Calculated properties

| Formula | System | Theory | Remark | Result |
|---|---|---|---|---|
| amorphous Si₂N₂O | Au incorporated on the Si site | hybrid DFT (HSE06) | this method missed its lab check in oxides; a learned potential made the glass; only 3 of 6 sites gave a value | standard deviation over sites of the vertical level above valence band (charge 0 to -1) 0.41 eV; standard deviation over sites of the vertical level above valence band (charge -1 to 0) 0.43 eV |
| amorphous Zr2Al2O7 | Zr on Al's site | hybrid DFT (HSE06) | this method missed its lab check; a learned potential made the glass; only 2 of 6 sites gave a value | standard deviation over sites of the vertical level above valence band (charge -1 to 0) 0.25 eV |